With r2SCAN, we obtain for YbBi2O4Br (P4/mmm, #123) a minimum Bi–O interatomic distance of 2.23 Å, a minimum Yb–O interatomic distance of 2.35 Å and a minimum Bi–Br interatomic distance of 3.47 Å. Calculations on Chevrel-phase SrMo6Se8 with r2SCAN yield a minimum Mo–Se interatomic distance of 2.51 Å and a minimum Sr–Se interatomic distance of 2.98 Å. Calculations on CmTc2O8 (P-3m1) with r²SCAN+rVV10 yield a minimum Tc–O interatomic distance of 1.70 Å and a dNN(Cm–O) of 2.32 Å. With r2SCAN, we obtain for NaH4F5 (I41/a) a minimum H–F interatomic distance of 0.97 Å and a minimum Na–F interatomic distance of 2.43 Å. With r2SCAN, we obtain for Sc8Ag2Al (C2/m, #12) a minimum Sc–Ag interatomic distance of 2.82 Å and a minimum Sc–Al interatomic distance of 2.92 Å. With r2SCAN, we obtain for alpha-quartz-type AlPO4 a minimum P–O interatomic distance of 1.53 Å and a minimum Al–O interatomic distance of 1.74 Å. Calculations on YCuZnGe2 (I-4m2) with r2SCAN yield a dNN(Ge–Ge) of 2.47 Å, a minimum Cu–Ge interatomic distance of 2.48 Å, a minimum Zn–Ge interatomic distance of 2.48 Å and a minimum Y–Ge interatomic distance of 3.12 Å. With r2SCAN, we obtain for Y4Mg3Ag10 (Cmce, #64) a dNN(Ag–Ag) of 2.77 Å, a minimum Mg–Ag interatomic distance of 2.79 Å and a minimum Y–Ag interatomic distance of 2.91 Å.